Calculated properties

Formula	Space group	Functional	Remark	Result
L12 Ni3Mn	Pm-3m	PBE	-	total magnetic moment 4.80 μB/formula unit
TcNiPdSe6	P312, No. 149	rVV10	another spin order may be lower	total magnetic moment 1.91 μB/formula unit
AgTaS3	Cmcm, No. 63	BEEF-vdW	-	net magnetic moment 0.00 μB/formula unit
UCo	I213, No. 199	r2SCAN	-	net magnetic moment per formula unit 0.00 μB
Co5PdGe3	Amm2	PBEsol+SOC	another spin order may be lower	magnetic moment per formula unit 4.16 μB
U3HfN4	P2/c, No. 13	r2SCAN	-	total spin moment 5.25 μB/formula unit
Co2Ni3Pt3	Pmmm, No. 47	r2SCAN	-	magnetic moment 7.9 μB/formula unit
C6H6NBr3	P21/m, No. 11	r²SCAN+D4	-	net magnetic moment 0.00 μB per formula unit
wolframite-type ScNbO4	P2/c, No. 13	r²SCAN+rVV10	-	net moment 0.00 μB per formula unit
CuCo6	Cmcm	LDA	another spin order may be lower	total magnetic moment per formula unit 9.45 μB
CuAu-type NiPt	-	OFR2	-	net magnetic moment per formula unit 1.1 μB
MnFeCoRh	F-43m	r2SCAN	-	net moment 9.05 μB/formula unit
Si2NHCl6	Cm, No. 8	r²SCAN+D4	-	total magnetic moment per formula unit 0.00 μB
Cs2Na2BaSb2	R-3m, No. 166	r²SCAN+rVV10	-	net magnetic moment 0.00 μB/formula unit
Pr2Co2Al	C2/c	r2SCAN	4f moments left out	total magnetic moment per formula unit 0.00 μB
anti-ThCr2Si2-type Er2BiO2	-	LDA	other calculations of this phase find no net moment	magnetic moment 5.64 μB per formula unit
SbOBr	Pnma, No. 62	r²SCAN+rVV10	-	magnetic moment 0.00 μB/formula unit
Ca2Ge2ICl5	P-3m1, No. 164	r²SCAN+rVV10	-	net magnetic moment 0.00 μB/formula unit
ScGaO3	Pnma, No. 62	r2SCAN	-	total spin moment 0.00 μB per formula unit
Heusler MnCo2Si	Fm-3m, No. 225	SCAN	-	net moment 5.00 μB/formula unit
UAuC2	P4/nmm, No. 129	rVV10	another spin order may be lower	magnetic moment 1.46 μB per formula unit
In3O4	Fd-3m, No. 227	HSE06	-	magnetic moment 0.00 μB per formula unit
NbWMo	Fmm2, No. 42	r2SCAN	-	total spin moment per formula unit 0.00 μB
TiSbTe4	P3, No. 143	r²SCAN+rVV10	-	magnetic moment 0.00 μB/formula unit